Within r2SCAN meta-GGA, Cd2MgTe3 (Cmc21) is found to have a unit cell volume of 834.6 Å³ and a number of atoms in the cell of 24. Within r2SCAN+U, BiFeO15Pb4Ti4 (Cmm2) is found to have a unit cell volume of 668.5 Å³ and a number of atoms in the cell of 50. Within HSE06 hybrid DFT, F6InNaRb2 (Fm-3m) is found to have a unit cell volume of 669.2 Å³ and a number of atoms in the cell of 40. Br6CdIn2Pb (P4mm) was studied in r2SCAN+rVV10, where its unit cell volume (10 atoms) equals 364.1 Å³ and its volume per atom equals 36.41 Å³.